First-principles data

MgAg2SiTe4 [I-4] by MACE-MPA-0 (machine-learned potential) => volume of the unit cell (16 atoms) 517.4 Å³, volume per atom 32.34 Å³
LaYPd2As2 [P-3m1] by r2SCAN => volume of the unit cell 127.1 Å³, number of atoms in the cell 6, volume per atom 21.19 Å³
MgCd3Hg2S6 [P3m1] by N12 => volume of the unit cell (Z = 1) 295.3 Å³
LiAlTiSe4 [I-4] by HSEsol => volume of the unit cell 351.5 Å³, number of formula units Z 2